{"compound": "La6As5Te", "space_group": "C2/m", "method": "r2SCAN+rVV10", "avg. Im ε_inter for λ from 800 to 2500 nm": 0.54}
{"compound": "TaNiRuRh", "space_group": "Pmmm", "method": "r2SCAN", "avg. Im ε_inter for λ from 800 to 2500 nm": 37}
{"compound": "Ti3V3Sn2", "space_group": "Pmm2", "method": "r2SCAN", "resistivity × MFP, worst axis [×10⁻¹⁶ Ω m²]": 38.6}
{"compound": "Hf2N2Se", "space_group": "P-3m1", "method": "r2SCAN", "mean Bader charge on hafnium atoms [e]": 2.36, "mean Bader charge on nitrogen atoms [e]": -1.75, "mean Bader charge on selenium atoms [e]": -1.24}
{"compound": "amorphous TeO (atomic ratio Te:O = 33.3:66.7)", "system": "F interstitial (F_i), avg. over sites, E_F = 0 at the VBM, F2 molecule reference", "method": "r2SCAN", "remark": "the same calculation in HSE06 failed its lab check; a learned potential made the glass", "defect formation enthalpy in charge state 0 [eV]": -1.45, "defect formation enthalpy in charge state -1 [eV]": -1.08}
{"compound": "Ni–W–Ir–B glass (50 at.% Ni, 24 at.% W, 14 at.% Ir and 12 at.% B)", "method": "r2SCAN", "remark": "a learned potential made the glass; this method failed its lab check", "κ_tot at 600 K [W/(m K)]": 10.7}
{"compound": "SrRuIrSi2", "space_group": "I-4m2", "method": "r2SCAN", "DOS at the Fermi level [per eV per atom]": 0.40}
{"compound": "PdSnSe4", "space_group": "C2/m", "method": "r2SCAN+rVV10", "calculated bandgap in the monolayer limit [eV]": 0.67, "calculated monolayer direct band gap [eV]": 0.88, "calculated single-layer band gap including spin-orbit interaction [eV]": 0.68}